First-principles data

Compound	Symmetry	System	Method	Remark	Result
ordered Cs₀.₇₅Rb₀.₂₅Au	Im3̄m, no. 229	-	HSE06	-	theoretical minimum direct energy gap 0.68 eV; theoretical electronic band gap E_g with SOC included 0.66 eV
Ag6SiSO8	I41/amd	Zn substituting for Ag (4-fold site), 1 in 12	r2SCAN	-	a-axis lattice constant 6.787 Å; c-axis lattice parameter 18.88 Å; mean dopant-site bond length (CN = 4) 2.102 Å; lattice volume change on a per-atom basis 0.191 %
CaLa₂InO	P2/m, no. 10	-	r2SCAN	-	electronic density of states near the Fermi level (within about 0.4 eV) 0.545 states/eV per atom
CsAgPo	P4/nmm, no. 129	-	r2SCAN	without LO-TO splitting	highest phonon wavenumber at q = 0 (without LO–TO splitting) 86 cm⁻¹
Eu₃Pt₇B₂	R3̄m, no. 166	-	r2SCAN	-	EFG asymmetry parameter η at the B site 0.00
SrGe₃Cl₈	Cm, no. 8	-	r2SCAN+rVV10	-	E_form -1.34 eV atom⁻¹
ScMgIrPt	F-43m	-	r2SCAN	-	E_form -0.96 eV atom⁻¹
HfZr₂Se₆	P3̄m1, no. 164	-	HSE06	-	theoretical electronic band gap 1.11 eV
CaHfGe₂O₇	C2, no. 5	-	r2SCAN	-	upper bound on the polarization switching barrier 463 meV per atom; upper bound on the ideal switching field 171 MV/cm; excess energy of the non-polar reference phase over the polar crystal 463 meV per atom
TaCoNiCu	Pmmm, no. 47	-	PET-OMat-S (machine-learned potential)	without LO-TO splitting	highest phonon wavenumber at q = 0 (without LO–TO splitting) 239 cm⁻¹
2H-moly disulfide	-	substitutional C impurity at the S site next to a substitutional O impurity at the S site	HSE06	C_S–O_S(-1) has its parts in two layers	complex binding energy (C_S⁻ + O_S⁰ ⇌ (C_S–O_S)⁻, energy cost of separating the pair) -0.03 eV
Mg₃Se₂S	Cmc2₁, no. 36	temperature: 300	r2SCAN	-	r2SCAN-BTE phonon thermal conductivity at 300 K, maximised over all directions 13.70 W/(m K); average lattice thermal conductivity κ_L at 300 K without isotope scattering (Boltzmann transport equation, r2SCAN) 12.61 W/(m K); relative weight of four-phonon processes in the scattering of heat-conducting phonons at 300 K (r2SCAN Boltzmann transport) 9.9 %; MFP below which phonons contribute 50% of κ_lat at 300 K (r²SCAN, BTE) 125.8 nm; a-axis lattice thermal conductivity at 300 K (r2SCAN, phonon BTE) 10.84 W/(m K); lattice contribution to the thermal conductivity along b at 300 K (Boltzmann transport, r2SCAN meta-GGA) 11.50 W/(m K)
La₃AgO₆	P2/m, no. 10	substitutional Zr impurity at the La site, site 2n at 0.39 0.5 0.23	r2SCAN with HSE06 band edges	further charges may be stable	unpaired-spin count for q = +1 0.00; unpaired-spin count for q = 0 1
sulvanite-type copper vanadium telluride	-	(111) slab	r2SCAN+rVV10	may be polar	E_surf 0.69 J m-2
Gd₄Se₃S₄	C2/m, no. 12	-	r2SCAN+rVV10	-	E_form -2.10 eV atom⁻¹
Mg₅Ga₂ (pentamagnesium digallide)	Ibam, no. 72	-	LDA	-	G 27 GPa; elastic modulus (E) 69 GPa